Simulation summary

r2SCAN meta-GGA run on CuAl2-type Ta2Ni in I4/mcm finished: unit-cell volume = 185.8 Å³, number of formula units Z = 4
SevenNet-l3i5 (machine-learned potential) run on rocksalt zirconium nitride finished: unit-cell volume = 98.27 Å³, number of atoms in the cell = 8
HSE06 hybrid DFT run on LiLuO2 in R-3m finished: unit-cell volume (hexagonal axes, 12 atoms) = 171.0 Å³, volume per atom = 14.25 Å³
r2SCAN meta-GGA run on V2NiCuSi2 in Pmn21 finished: unit-cell volume = 148.4 Å³, number of formula units Z = 2, volume per atom = 12.37 Å³